With PET-OMat-S (machine-learned potential), we obtain for CuNi$_{2}$ (I4/mmm) a cell volume (6 atoms) of 66.36 Å³ and a volume per atom of 11.06 Å³.

With DFT (PBEsol), we obtain for Cs2K2Sb2Zn (R-3m, #166) a cell volume (hexagonal axes) of 959.2 Å³ and a number of formula units Z of 3.

With PET-MAD-S 1.6 (machine-learned potential), we obtain for Mo$_{5}$Sc (P4/mmm) a cell volume (6 atoms) of 99.52 Å³.

With DFT (r2SCAN), we obtain for GeO(SO4) (C2/c) a cell volume (Z = 4) of 310.5 Å³.